DFT results

[DFT-r2SCAN] monoclinic Ag2CuP4O12 (C2/c): energy above the convex hull = 0.0 meV atom⁻¹, cohesion energy = 4.85 eV/atom, D_calc = 4.06 g/cm³
[DFT-r2SCAN] tetragonal Ca2CuAg (P4/mmm): calculated band gap E_g = 0.00 eV
[r²SCAN+rVV10] monoclinic Y2ScSb3 (C2/m): maximum ρλ over the transport axes = 64.2 ×10⁻¹⁶ Ω m²
[r²SCAN+U+rVV10] CsMnI3 (P63/mmc), (11-20) surface, ending in half a plane of I over CsMnI: outward shift δz of outer I atoms with respect to mid-slab = -0.04 Å